Crystal  Space group  Theory  Result
Mg2AgSn2  Cmmm  DFT-r2SCAN  Drude plasma energy ħΩ_p 7.65 eV; root-mean-square Fermi velocity 11.4 ×10⁵ m/s; ρ0λ product 10.2 ×10⁻¹⁶ Ω m²; minimum plasma frequency 6.76 eV; largest principal value of ωp 8.07 eV; ρλ product along the best axis 9.17 ×10⁻¹⁶ Ω m²
Sc8PdAg2  C2/m  DFT-r2SCAN  elastic tensor component C44 44.7 GPa; elastic tensor component C55 21.2 GPa; elastic tensor component C66 42.8 GPa; elastic tensor component C15 -5.6 GPa; elastic tensor component C25 0.8 GPa; elastic tensor component C35 -2.0 GPa
Co2Al3  I4/mmm  DFT-r2SCAN  dNN(Co–Al) 2.42 Å
Mg₃LuSc₂N₃O₃  C2/m  DFT-PBEsol  E_f -2.3 eV/atom